Computed values

| Crystal | Symmetry | Case | Functional | Remark | Tensile surface stress τ averaged over in-plane directions [N/m] |
|---|---|---|---|---|---|
| Sr2SiS4 | P21/m, No. 11 | (10-1)-oriented surface, top layer Sr, then S | r2SCAN | - | 0.3 |
| Ho2Cu(SO4)2(TeO3)2 | P-1, No. 2 | (010)-oriented surface, top layer O, then O and Te | r2SCAN | 4f levels left out | 0.1 |
| Ba3V2Se8 | R-3m, No. 166 | (0001)-oriented surface, top layer Ba, then 3 Se | r2SCAN+rVV10 | - | 0.4 |
| Sr9Sn3O2 | P-3m1, No. 164 | (10-10)-oriented surface, top layer half a plane of Sr, then SrSnO, 2 Sr and SrSn | r2SCAN | - | 0.6 |
| Ca2Rh5B4 | Fmmm, No. 69 | (001)-oriented surface, top layer half a plane of Rh, then Ca | r2SCAN | - | 0.7 |
| Pb3O(OH)2I2 | C2/m, No. 12 | (001)-oriented surface, top layer I, then Pb | r2SCAN | - | 0.3 |
| BaCuO2 | Cmcm, No. 63 | (110)-oriented surface, top layer Ba, then O | r2SCAN | - | 1.2 |
| Sm3Ru | Pnma, No. 62 | (001)-oriented surface, top layer Ru, then Sm | r2SCAN | - | -0.2 |
| chalcopyrite TlCuS2 | I-42d | (101) surface, ending in half a plane of S over Tl | r2SCAN | - | 0.8 |
| Ba5Bi3O | I4/mcm, No. 140 | (101)-oriented surface, top layer half a plane of Ba, then Bi, pattern: 1 of 2 that end so | r2SCAN+rVV10 | - | 0.4 |
| NiCu | Pmmn, No. 59 | (001)-oriented surface, top layer Cu, then Ni | r2SCAN | - | 2.6 |
| YRhPtSi2 | P4/nmm | (112) surface, ending in PtSi over Y2Rh2Si2 | r2SCAN | - | 2.3 |